First-principles data

compound  symmetry  system  theory  remark  result
ordered Sr$_{0.8}$Ca$_{0.2}$Te  I4/mmm, #139  conduction-band electrons  r²SCAN with spin–orbit coupling  -  S (600 K, doping 1e+18 cm⁻³) -570 μV K⁻¹; S (600 K, doping 1e+19 cm⁻³) -373 μV K⁻¹; S (600 K, doping 1e+20 cm⁻³) -184 μV K⁻¹; S (600 K, doping 1e+21 cm⁻³) -53 μV K⁻¹
GeSe  R$\bar{3}$m, #166  hole transport  r²SCAN with spin–orbit coupling  The undoped crystal's own electrons and holes change the coefficient by 10 μV/K or more up to 10¹⁹ per cm³ at 300 K, up to 10²⁰ at 600 K and up to 10²⁰ at 900 K, and the second set's often at heavier doping and lower temperature too. Those values, of which some even have their sign reversed, hang on the gap, and on giving electrons and holes the same relaxation time. r2SCAN usually makes a gap too narrow. HSE06 gives these bands a gap of 0.23 eV  S (600 K, doping 1e+18 cm⁻³) -87 μV K⁻¹; S (600 K, doping 1e+19 cm⁻³) -34 μV K⁻¹; S (600 K, doping 1e+20 cm⁻³) 132 μV K⁻¹
olivine-type GaYCaO$_{4}$  -  hole transport  r²SCAN with spin–orbit coupling  -  S (600 K, doping 1e+18 cm⁻³) 790 μV K⁻¹; S (600 K, doping 1e+19 cm⁻³) 592 μV K⁻¹; S (600 K, doping 1e+20 cm⁻³) 393 μV K⁻¹; S (600 K, doping 1e+21 cm⁻³) 196 μV K⁻¹
SrSb$_{2}$O$_{4}$  C2/m, #12  hole transport  r²SCAN with spin–orbit coupling  -  S (600 K, doping 1e+18 cm⁻³) 694 μV K⁻¹; S (600 K, doping 1e+19 cm⁻³) 496 μV K⁻¹; S (600 K, doping 1e+20 cm⁻³) 301 μV K⁻¹; S (600 K, doping 1e+21 cm⁻³) 140 μV K⁻¹
MgAl2Te3Se  P1  electrons  r²SCAN with spin–orbit coupling  -  S (600 K, doping 1e+18 cm⁻³) -546 μV K⁻¹; S (600 K, doping 1e+19 cm⁻³) -352 μV K⁻¹; S (600 K, doping 1e+20 cm⁻³) -193 μV K⁻¹; S (600 K, doping 1e+21 cm⁻³) -88 μV K⁻¹
SnTiY$_{2}$O$_{7}$  Imma, #74  hole transport  r²SCAN with spin–orbit coupling  -  S (600 K, doping 1e+18 cm⁻³) 769 μV K⁻¹; S (600 K, doping 1e+19 cm⁻³) 571 μV K⁻¹; S (600 K, doping 1e+20 cm⁻³) 378 μV K⁻¹; S (600 K, doping 1e+21 cm⁻³) 204 μV K⁻¹
BeY$_{2}$O$_{4}$  Pnma, #62  hole transport  HSE06 with spin–orbit coupling  -  S (600 K, doping 1e+18 cm⁻³) 755 μV K⁻¹; S (600 K, doping 1e+19 cm⁻³) 557 μV K⁻¹; S (600 K, doping 1e+20 cm⁻³) 361 μV K⁻¹; S (600 K, doping 1e+21 cm⁻³) 182 μV K⁻¹
NbGa3  I4/mmm  holes  r²SCAN with spin–orbit coupling  The undoped crystal's own electrons and holes change the coefficient by 10 μV/K or more up to 10²¹ per cm³ at 300 K, up to 10²¹ at 600 K and up to 10²¹ at 900 K, and the second set's often at heavier doping and lower temperature too. Those values, of which some even have their sign reversed, hang on the overlap, and on giving electrons and holes the same relaxation time. HSE06 gives these bands no gap  S (600 K, doping 1e+18 cm⁻³) 3 μV K⁻¹; S (600 K, doping 1e+19 cm⁻³) 3 μV K⁻¹; S (600 K, doping 1e+20 cm⁻³) 4 μV K⁻¹; S (600 K, doping 1e+21 cm⁻³) 24 μV K⁻¹
pyrite FeS$_{2}$  Pa$\bar{3}$, #205  conduction-band electrons  r²SCAN with spin–orbit coupling  The undoped crystal's own electrons and holes change the coefficient by 10 μV/K or more up to 10¹⁸ per cm³ at 900 K, and the second set's often at heavier doping and lower temperature too. Those values hang on the gap, and on giving electrons and holes the same relaxation time. r2SCAN usually makes a gap too narrow  S (600 K, doping 1e+18 cm⁻³) -479 μV K⁻¹; S (600 K, doping 1e+19 cm⁻³) -285 μV K⁻¹; S (600 K, doping 1e+20 cm⁻³) -116 μV K⁻¹
C$_{8}$H$_{16}$Au$_{2}$N$_{8}$Zn  C2/m, #12  conduction-band electrons  HSE06 with spin–orbit coupling  -  S (600 K, doping 1e+18 cm⁻³) -626 μV K⁻¹; S (600 K, doping 1e+19 cm⁻³) -428 μV K⁻¹; S (600 K, doping 1e+20 cm⁻³) -231 μV K⁻¹; S (600 K, doping 1e+21 cm⁻³) -34 μV K⁻¹
beta-As2Te3  R-3m  electrons  HSE06 with spin–orbit coupling  -  S (600 K, doping 1e+18 cm⁻³) -264 μV K⁻¹; S (600 K, doping 1e+19 cm⁻³) -317 μV K⁻¹; S (600 K, doping 1e+20 cm⁻³) -167 μV K⁻¹; S (600 K, doping 1e+21 cm⁻³) -84 μV K⁻¹
Sc$_{2}$Cu$_{2}$Sr$_{3}$O$_{5}$S$_{2}$  I4/mmm, #139  hole transport  HSE06 with spin–orbit coupling  -  S (600 K, doping 1e+18 cm⁻³) 681 μV K⁻¹; S (600 K, doping 1e+19 cm⁻³) 482 μV K⁻¹; S (600 K, doping 1e+20 cm⁻³) 284 μV K⁻¹; S (600 K, doping 1e+21 cm⁻³) 93 μV K⁻¹
Ba$_{3}$BO$_{3}$As  P6$_{3}$/mmc, #194  conduction-band electrons  r²SCAN with spin–orbit coupling  -  S (600 K, doping 1e+18 cm⁻³) -669 μV K⁻¹; S (600 K, doping 1e+19 cm⁻³) -471 μV K⁻¹; S (600 K, doping 1e+20 cm⁻³) -277 μV K⁻¹
inverse spinel SnMg$_{2}$O$_{4}$  Imma, #74  hole transport  r²SCAN with spin–orbit coupling  -  S (600 K, doping 1e+18 cm⁻³) 850 μV K⁻¹; S (600 K, doping 1e+19 cm⁻³) 651 μV K⁻¹; S (600 K, doping 1e+20 cm⁻³) 453 μV K⁻¹; S (600 K, doping 1e+21 cm⁻³) 253 μV K⁻¹
Zn(OH)F  Pnma  holes  HSE06 with spin–orbit coupling  -  S (600 K, doping 1e+18 cm⁻³) 728 μV K⁻¹; S (600 K, doping 1e+19 cm⁻³) 530 μV K⁻¹; S (600 K, doping 1e+20 cm⁻³) 333 μV K⁻¹; S (600 K, doping 1e+21 cm⁻³) 146 μV K⁻¹
SnZrO$_{4}$  Cmmm, #65  hole transport  r²SCAN with spin–orbit coupling  -  S (600 K, doping 1e+18 cm⁻³) 661 μV K⁻¹; S (600 K, doping 1e+19 cm⁻³) 463 μV K⁻¹; S (600 K, doping 1e+20 cm⁻³) 270 μV K⁻¹; S (600 K, doping 1e+21 cm⁻³) 108 μV K⁻¹